Simulation summary

r2SCAN meta-GGA gives Ga₄Ir₂CoSc [R3̄m] an electric field gradient V_zz at Sc of -0.43 ×10²¹ V/m², an EFG asymmetry parameter η at the Sc site of 0.36, a magnitude of the Sc quadrupole coupling constant of 2.29 MHz, a highest Sc NQR frequency of 0.485 MHz, an electric field gradient V_zz at Co of 0.65 ×10²¹ V/m² and an EFG asymmetry parameter η at the Co site of 0.29. r2SCAN+rVV10 gives Sn2S2SeTe [P3m1] (remark: without LO-TO splitting) a highest optical phonon frequency at Γ of 317 1/cm. r2SCAN meta-GGA predicts that AlGaSc₃N₅ [R3m] has a lowest optical phonon frequency at Γ (imaginary shown as negative) of 63.55 1/cm, a one-third of the trace of the high-frequency dielectric tensor of 5.834, a long-wavelength refractive index n_∞ averaged over polarisation directions of 2.415 and an extraordinary minus ordinary refractive index of -0.059. r2SCAN+rVV10 gives C3H10Cl2N2Pd [Pbcm] a m_h* along b of 0.52 m₀ and an a-axis hole effective mass of 33 m₀. r2SCAN meta-GGA gives Ca₅Li₂F₁₂ [C2/m] an electron density-of-states effective mass of 0.63 m₀, an effective density of states in the conduction band at 300 K of 1.3e+19 cm⁻³, a gap to the next-higher conduction band of 1.01 eV, a hole effective mass m_h* of 4.7 m₀, a hole DOS effective mass of 14 m₀ and a VB effective density of states at 300 K of 1.3e+21 cm⁻³. r2SCAN+rVV10 predicts that PtHfMo₂Se₈ [P2/m] (at 2 gigapascals) has a DOS within ~0.4 eV of E_F of 0.584 states/eV per atom. HSE06+D3(BJ) gives SiAsH [P3m1] a calculated E_gap of 2.69 eV. r2SCAN meta-GGA gives LiTaO2F2 [P21/c] a magnitude of the Ta quadrupole coupling constant of 1289 MHz and a highest Ta NQR frequency of 275 MHz. r2SCANh gives Al₃Ga₂₈BiO₄₈ [P1] an E_form of -2.17 eV/atom. r2SCAN+rVV10 predicts that the (103) surface of AgCuHgGeS4 [I-4] has a surface energy of 0.55 J/m2. r2SCAN meta-GGA predicts that the (100) surface of Li2Ti3Pd2AuIn3 [I-4m2] has a surface energy of 1.59 J/m2. r2SCAN meta-GGA predicts that the (11-1) surface of InGa3N4 [Cm] (ending in InGaN2 over Ga2N2, from the bulk band edges) has an E_vac − E_CBM of 3.73 eV.